When La2Au4SnBi (P-3m1) is calculated with DFT-r2SCAN, the modulus of elasticity in shear is 22.0 GPa, the Young modulus is 60.6 GPa, the Poisson ratio (ν) is 0.38, the density is 11.7 g/cm³, the bulk modulus under hydrostatic loading is 79.8 GPa and the elastic anisotropy (universal index) is 0.58. When Co2 Sc3 Si4 (C2/m) is calculated with DFT-r2SCAN, the modulus of elasticity in shear is 84.6 GPa, the Young modulus is 209 GPa, the Poisson ratio (ν) is 0.24, the density is 4.41 g/cm³, the bulk modulus under hydrostatic loading is 132 GPa and the elastic anisotropy (universal index) is 0.49. We ran DFT-r2SCAN on Ag1 As1 O4 (C2/c) and found that its modulus of elasticity in shear is 17.4 GPa, its Young modulus is 43.2 GPa, its Poisson ratio (ν) is 0.25, its density is 4.56 g/cm³, its bulk modulus under hydrostatic loading is 24.2 GPa and its elastic anisotropy (universal index) is 4.7. When La2YBi3 (P-3m1) is calculated with r2SCAN+rVV10, the modulus of elasticity in shear is 32.1 GPa, the Young modulus is 80.6 GPa, the Poisson ratio (ν) is 0.26, the density is 7.95 g/cm³, the bulk modulus under hydrostatic loading is 55.3 GPa and the elastic anisotropy (universal index) is 1.5. When Ga2 Nb3 S6 (R32) is calculated with r2SCAN+rVV10, the modulus of elasticity in shear is 28.7 GPa, the Young modulus is 68.8 GPa, the Poisson ratio (ν) is 0.20, the density is 4.49 g/cm³, the bulk modulus under hydrostatic loading is 25.6 GPa and the elastic anisotropy (universal index) is 4.8. When B2 Ba1 Rh2 (I4/mmm) is calculated with DFT-r2SCAN, the modulus of elasticity in shear is 55 GPa and the Young modulus is 139 GPa. We ran DFT-r2SCAN on BaMg2Au2 (I4/mmm) and found that its modulus of elasticity in shear is 18.7 GPa, its Young modulus is 49.7 GPa, its Poisson ratio (ν) is 0.33, its density is 7.63 g/cm³, its bulk modulus under hydrostatic loading is 48.3 GPa and its elastic anisotropy (universal index) is 0.21. We ran DFT-r2SCAN on Al1 Pt5 Sc4 (P4/mmm) and found that its modulus of elasticity in shear is 50.2 GPa, its Young modulus is 136 GPa, its Poisson ratio (ν) is 0.36, its density is 11.5 g/cm³, its bulk modulus under hydrostatic loading is 158 GPa and its elastic anisotropy (universal index) is 0.36. When Ca3Zn2Si2 (C2/m) is calculated with DFT-r2SCAN, the modulus of elasticity in shear is 31.1 GPa, the Young modulus is 76.8 GPa, the Poisson ratio (ν) is 0.23, the density is 3.19 g/cm³, the bulk modulus under hydrostatic loading is 45.0 GPa and the elastic anisotropy (universal index) is 1.0. When Au2 Ir3 La6 (C2/m) is calculated with DFT-r2SCAN, the modulus of elasticity in shear is 22.2 GPa, the Young modulus is 58.0 GPa, the Poisson ratio (ν) is 0.31, the density is 8.93 g/cm³, the bulk modulus under hydrostatic loading is 49.3 GPa and the elastic anisotropy (universal index) is 0.48. When B4 La2 Mn1 Rh4 (Fmmm) is calculated with DFT-r2SCAN, the modulus of elasticity in shear is 85 GPa and the Young modulus is 215 GPa. We ran r2SCAN+rVV10 on Ge1 In2 Te6 (C2/c) and found that its modulus of elasticity in shear is 10.2 GPa, its Young modulus is 25.1 GPa, its Poisson ratio (ν) is 0.23, its density is 5.23 g/cm³, its bulk modulus under hydrostatic loading is 10.4 GPa and its elastic anisotropy (universal index) is 3.4.